Simulation summary

Sc6Rh5In in Immm by r²SCAN -> formation energy relative to the convex hull 71 meV atom⁻¹, cohesive energy of the solid 5.40 eV atom⁻¹, Fermi-level density of states 0.47 per eV per atom, bare Sommerfeld coefficient 13.3 mJ/(mol K²), mass per unit volume 7.12 g/cm^3
BLi in P6<sub>3</sub>/mmc by r²SCAN -> formation energy relative to the convex hull 31 meV atom⁻¹, cohesive energy of the solid 4.09 eV atom⁻¹, Fermi-level density of states 0.17 per eV per atom, bare Sommerfeld coefficient 0.82 mJ/(mol K²), mass per unit volume 1.36 g/cm^3
BrSe<sub>2</sub>U in Cmcm by r2SCAN+rVV10 -> formation energy relative to the convex hull 113 meV atom⁻¹, cohesive energy of the solid 4.51 eV atom⁻¹, Fermi-level density of states 0.36 per eV per atom, bare Sommerfeld coefficient 3.44 mJ/(mol K²), mass per unit volume 7.41 g/cm^3, formation energy per atom including spin-orbit coupling -1.310 eV atom⁻¹
L10 CrPt by r²SCAN -> formation energy relative to the convex hull 0.0 meV atom⁻¹, cohesive energy of the solid 5.06 eV atom⁻¹, Fermi-level density of states 0.55 per eV per atom, bare Sommerfeld coefficient 2.60 mJ/(mol K²), mass per unit volume 14.36 g/cm^3, formation energy per atom including spin-orbit coupling -0.467 eV atom⁻¹
SrIrGa6 in P4/mmm by r²SCAN -> formation energy relative to the convex hull 16 meV atom⁻¹, cohesive energy of the solid 3.72 eV atom⁻¹, Fermi-level density of states 0.33 per eV per atom, bare Sommerfeld coefficient 6.24 mJ/(mol K²), mass per unit volume 7.53 g/cm^3, formation energy per atom including spin-orbit coupling -0.468 eV atom⁻¹
Ce3Tl in Pm-3m by r²SCAN -> formation energy relative to the convex hull 0.0 meV atom⁻¹, cohesive energy of the solid 3.77 eV atom⁻¹, bare Sommerfeld coefficient 18.00 mJ/(mol K²), mass per unit volume 8.79 g/cm^3, formation energy per atom including spin-orbit coupling -0.292 eV atom⁻¹
Ni<sub>3</sub>Ti<sub>5</sub> in I4/mcm by r²SCAN -> formation energy relative to the convex hull 50 meV atom⁻¹, cohesive energy of the solid 4.93 eV atom⁻¹, Fermi-level density of states 1.27 per eV per atom, bare Sommerfeld coefficient 24.00 mJ/(mol K²), mass per unit volume 6.02 g/cm^3
AuInNiSc in F-43m by r²SCAN -> formation energy relative to the convex hull 101 meV atom⁻¹, cohesive energy of the solid 4.13 eV atom⁻¹, Fermi-level density of states 0.55 per eV per atom, bare Sommerfeld coefficient 5.20 mJ/(mol K²), mass per unit volume 10.03 g/cm^3, formation energy per atom including spin-orbit coupling -0.524 eV atom⁻¹
Li2NiSi3 in P63/mmc by r²SCAN -> formation energy relative to the convex hull 0.0 meV atom⁻¹, cohesive energy of the solid 3.98 eV atom⁻¹, Fermi-level density of states 0.13 per eV per atom, bare Sommerfeld coefficient 1.92 mJ/(mol K²), mass per unit volume 3.28 g/cm^3
AsFeTa in Pnma by r²SCAN -> formation energy relative to the convex hull 160 meV atom⁻¹, Fermi-level density of states 0.54 per eV per atom, bare Sommerfeld coefficient 3.84 mJ/(mol K²), mass per unit volume 12.39 g/cm^3, formation energy per atom including spin-orbit coupling -0.262 eV atom⁻¹
Ca<sub>3</sub>Pd<sub>2</sub>Sb<sub>2</sub> in Pbcm by r²SCAN -> formation energy relative to the convex hull 6 meV atom⁻¹, cohesive energy of the solid 3.83 eV atom⁻¹, Fermi-level density of states 0.19 per eV per atom, bare Sommerfeld coefficient 3.15 mJ/(mol K²), mass per unit volume 5.62 g/cm^3, formation energy per atom including spin-orbit coupling -1.034 eV atom⁻¹
In<sub>2</sub>LaPd<sub>2</sub> in P2<sub>1</sub>/m by r²SCAN -> formation energy relative to the convex hull 28 meV atom⁻¹, cohesive energy of the solid 4.16 eV atom⁻¹, Fermi-level density of states 0.51 per eV per atom, bare Sommerfeld coefficient 6.05 mJ/(mol K²), mass per unit volume 8.40 g/cm^3
RhSc<sub>6</sub>Se<sub>2</sub> in P-62m by r²SCAN -> formation energy relative to the convex hull 83 meV atom⁻¹, cohesive energy of the solid 4.84 eV atom⁻¹, Fermi-level density of states 0.85 per eV per atom, bare Sommerfeld coefficient 18.09 mJ/(mol K²), mass per unit volume 4.89 g/cm^3
Pd3Pt4In2 in C2/m by r²SCAN -> formation energy relative to the convex hull 18 meV atom⁻¹, cohesive energy of the solid 4.83 eV atom⁻¹, Fermi-level density of states 0.51 per eV per atom, bare Sommerfeld coefficient 10.89 mJ/(mol K²), mass per unit volume 15.34 g/cm^3, formation energy per atom including spin-orbit coupling -0.385 eV atom⁻¹
LaYW2C3 in Cm by r²SCAN -> formation energy relative to the convex hull 44 meV atom⁻¹, cohesive energy of the solid 6.99 eV atom⁻¹, Fermi-level density of states 0.25 per eV per atom, bare Sommerfeld coefficient 4.06 mJ/(mol K²), mass per unit volume 9.54 g/cm^3, formation energy per atom including spin-orbit coupling -0.292 eV atom⁻¹
Ca<sub>2</sub>Ge<sub>4</sub>PdZn<sub>3</sub> in P-4m2 by r²SCAN -> formation energy relative to the convex hull 55 meV atom⁻¹, cohesive energy of the solid 3.26 eV atom⁻¹, Fermi-level density of states 0.34 per eV per atom, bare Sommerfeld coefficient 8.1 mJ/(mol K²), mass per unit volume 5.89 g/cm^3
Ir<sub>3</sub>Sn<sub>4</sub> in R-3m by r²SCAN -> formation energy relative to the convex hull 30 meV atom⁻¹, cohesive energy of the solid 5.16 eV atom⁻¹, Fermi-level density of states 0.38 per eV per atom, bare Sommerfeld coefficient 6.16 mJ/(mol K²), mass per unit volume 12.27 g/cm^3, formation energy per atom including spin-orbit coupling -0.224 eV atom⁻¹
CsCu<sub>4</sub>S<sub>3</sub> in P4/mmm by r²SCAN -> formation energy relative to the convex hull 14 meV atom⁻¹, cohesive energy of the solid 3.67 eV atom⁻¹, Fermi-level density of states 0.49 per eV per atom, bare Sommerfeld coefficient 9.28 mJ/(mol K²), mass per unit volume 5.31 g/cm^3
Fe4Rh in R-3m by r²SCAN -> formation energy relative to the convex hull 13 meV atom⁻¹, cohesive energy of the solid 4.94 eV atom⁻¹, Fermi-level density of states 0.38 per eV per atom, bare Sommerfeld coefficient 4.50 mJ/(mol K²), mass per unit volume 8.71 g/cm^3
Mg2Hf4Zr in Cmmm by r²SCAN -> formation energy relative to the convex hull 89 meV atom⁻¹, cohesive energy of the solid 4.86 eV atom⁻¹, Fermi-level density of states 0.81 per eV per atom, bare Sommerfeld coefficient 13.30 mJ/(mol K²), mass per unit volume 8.76 g/cm^3, formation energy per atom including spin-orbit coupling 0.077 eV atom⁻¹
Ag<sub>3</sub>La<sub>4</sub>Sn in I4/mmm by r²SCAN -> formation energy relative to the convex hull 47 meV atom⁻¹, cohesive energy of the solid 3.87 eV atom⁻¹, Fermi-level density of states 0.88 per eV per atom, bare Sommerfeld coefficient 16.48 mJ/(mol K²), mass per unit volume 7.21 g/cm^3, formation energy per atom including spin-orbit coupling -0.420 eV atom⁻¹
Ga<sub>4</sub>Ir<sub>5</sub>Mn in P4/mmm by r²SCAN -> formation energy relative to the convex hull 22 meV atom⁻¹, cohesive energy of the solid 5.48 eV atom⁻¹, Fermi-level density of states 0.17 per eV per atom, bare Sommerfeld coefficient 4.1 mJ/(mol K²), mass per unit volume 15.47 g/cm^3, formation energy per atom including spin-orbit coupling -0.435 eV atom⁻¹
CuIr<sub>2</sub>Y<sub>3</sub> in Pnma by r²SCAN -> formation energy relative to the convex hull 25 meV atom⁻¹, cohesive energy of the solid 5.78 eV atom⁻¹, Fermi-level density of states 0.48 per eV per atom, bare Sommerfeld coefficient 6.72 mJ/(mol K²), mass per unit volume 9.18 g/cm^3, formation energy per atom including spin-orbit coupling -0.678 eV atom⁻¹
ordered AgGa<sub>1.5</sub>Al<sub>0.5</sub> in C2/m by r²SCAN -> formation energy relative to the convex hull 100 meV atom⁻¹, cohesive energy of the solid 2.90 eV atom⁻¹, Fermi-level density of states 0.25 per eV per atom, bare Sommerfeld coefficient 1.74 mJ/(mol K²), mass per unit volume 6.97 g/cm^3